Simulation summary

Q: What does HSE06 give for KNpS3 (Pm-3m)?
A: The calculated gap of one spin is 3.39 eV.

Task: estimate the r²SCAN result for Cd2Zn3Se3Te2 (R3m) (under 0.5 GPa pressure).
Answer: volume 27 Å³ per atom

Task: estimate the r2SCAN+D4 result for IrAsS (R3m).
Answer: net moment 0.0 μB per atom

Task: estimate the r²SCAN result for Zr4InSnC2 (P-6m2).
Answer: unscreened plasma energy of free electrons 3.87 eV, least unscreened plasma energy over polarisations 2.63 eV, lowest plasmon 16.05 eV, sunlight absorbed by an opaque piece 47 %, daylight through a 10 nm film 27 % and width of hyperbolic range 0.00 eV

Task: estimate the r²SCAN result for In3Al2P3As2 (Imm2) (-1% biaxial strain in the (001) plane).
Answer: lowest optical phonon at the zone centre (negative if imaginary) 47.91 cm⁻¹

Q: What does rev-vdW-DF2+SOC give for CoNiCl6 (P-31m)?
A: The net moment is 0.1 μB per atom.

Q: What does r2SCAN+rVV10 with HSE06 band edges give for Al on the In site in Cu2InAlTe4 (I-4) (under the most favorable growth conditions for the defect)?
A: The formation energy with Fermi level in mid gap is 0.02 eV.

Task: estimate the r²SCAN result for Rb8Ga5H15 (Fd-3).
Answer: vibrational free energy (50 K) 90 meV/atom, vibrational free energy (100 K) 85 meV/atom, vibrational free energy (200 K) 67 meV/atom, vibrational free energy (298 K) 41 meV/atom, vibrational free energy (600 K) -69 meV/atom and vibrational free energy (1000 K) -266 meV/atom

Task: estimate the r2SCAN+rVV10 result for RbErS2 (R-3m).
Answer: mean electron mass 0.52 electron masses

Q: What does r²SCAN give for CoNi14Ga (Amm2)?
A: The mean Bader basin volume (Co) is 10.5 Å³, the mean Bader basin volume (Ni) is 10.7 Å³ and the mean Bader basin volume (Ga) is 10.7 Å³.

Q: What does r2SCAN+U give for GaSnMoO6 (P42nm)?
A: The energy of formation is -2.0 eV per atom.

Task: estimate the PBEsol+DMFT result for Co4Ga3Ge (P4/mmm) (under 10 GPa pressure).
Answer: largest lasting moment of a d shell in the paramagnet 0.286 μB, largest instantaneous moment of a d shell 1.353 μB and mass enhancement of the quasiparticles 1.519